Bi13O20 (I23) by DFT (r2SCAN) → lowest optical phonon frequency 39 1/cm